Calculated properties

Crystal	Space group	Functional	Result
rock salt yttrium monosulfide	-	r2SCAN+SOC	volume of the unit cell (Z = 4) 168.7 Å³
CsGaAsH	P3m1	PBE0-1/3	cell volume V (4 atoms) 98.03 Å³
Ni3Co4Ag	P3m1, no. 156	PET-OMat-S (machine-learned potential)	cell volume V 93.90 Å³; number of formula units Z 1
YPtBi	F-43m	r2SCAN+rVV10	conventional cell volume 297.4 Å³; number of atoms in the cell 12
Al3GaN4	P-43m, no. 215	r2SCAN	unit-cell volume (8 atoms) 85.23 Å³
cubic antiperovskite MgCNi3	-	PET-OMat-S (machine-learned potential)	cell volume V (Z = 1) 55.27 Å³; volume per atom 11.05 Å³
Al3CuIr4	Pmmm, no. 47	vdW-DF-cx	unit-cell volume 107.2 Å³; number of formula units Z 1
AlGaNSb	P3m1, no. 156	PBEsol	unit cell volume 71.66 Å³; number of atoms in the cell 4; volume per atom 17.91 Å³
rosiaite-type strontium metaantimonate	-	PBEsol	unit-cell volume 131.1 Å³; number of atoms in the cell 9
zinc silicon nitride	P3m1, no. 156	MACE-MPA-0 (machine-learned potential)	unit cell volume 43.43 Å³; number of formula units Z 1
zinc selenide	P4/nmm, no. 129	PBE+D4	cell volume V 86.76 Å³; number of formula units Z 2
InAg2Zr	P4mm, no. 99	PET-OMAD-S (machine-learned potential)	volume of the conventional unit cell (4 atoms) 75.89 Å³; volume per atom 18.97 Å³
Sr2AsCl	R-3m, no. 166	SevenNet-l3i5 (machine-learned potential)	unit cell volume (hexagonal axes, 12 atoms) 382.3 Å³; volume per atom 31.86 Å³
Ga3In5Sr2	P-4m2, no. 115	r2SCAN	cell volume V 260.1 Å³; number of formula units Z 1
MnSeO4	Cmcm	PBE	unit-cell volume (24 atoms) 330.5 Å³
Na2ClBr	R-3m	MACE-MPA-0+D3(BJ) (machine-learned potential)	unit-cell volume (hexagonal axes, 12 atoms) 285.1 Å³; volume per atom 23.76 Å³
WTi5Sb2	P-4m2, no. 115	r2SCAN	volume of the conventional unit cell (8 atoms) 137.9 Å³
zinc-blende InSb	F-43m	HSEsol	unit cell volume (8 atoms) 271.4 Å³; volume per atom 33.93 Å³
Bi6HfSr	P4/mmm, no. 123	PBEsol	volume of the unit cell 233.8 Å³; number of atoms in the cell 8
Ta6LuKCl18	R3, no. 146	r2SCAN	unit cell volume (hexagonal axes, Z = 3) 1911 Å³
Cs2MgH4	Pnma	r2SCAN+rVV10	unit cell volume 630.0 Å³; number of formula units Z 4; volume per atom 22.50 Å³
L12 Cu3Pd	-	PBEsol	cell volume V (4 atoms) 48.76 Å³
As5Se8	F-43m, no. 216	r2SCAN+rVV10	conventional cell volume 1340 Å³; number of atoms in the cell 52; volume per atom 25.76 Å³
C19H13BF2N2O2	Cc, no. 9	r2SCAN+rVV10	cell volume 1512 Å³; number of atoms in the cell 156; volume per atom 9.690 Å³
copper	-	r2SCAN	unit-cell volume 46.31 Å³; number of atoms in the cell 4; volume per atom 11.58 Å³
MgBa2TeO6	Fm-3m, no. 225	r2SCAN	cell volume V 538.8 Å³; number of atoms in the cell 40
Fe2CoSi	P4/nmm	r2SCAN	cell volume 87.20 Å³; number of atoms in the cell 8
calcium	I4/mmm, no. 139	LDA	cell volume V (2 atoms) 75.42 Å³; volume per atom 37.71 Å³
BeHF	Pmna, no. 53	r2SCAN+rVV10	unit cell volume (Z = 4) 137.0 Å³; volume per atom 11.42 Å³
TaCu5	Cmmm	r2SCAN	volume of the conventional unit cell 152.6 Å³; number of formula units Z 2
ZnMn6GeC2	P4/mmm, no. 123	MACE-MPA-0 (machine-learned potential)	cell volume V 115.3 Å³; number of formula units Z 1
Na2Y7	P-3m1	r2SCAN+rVV10	unit cell volume 304.9 Å³; number of formula units Z 1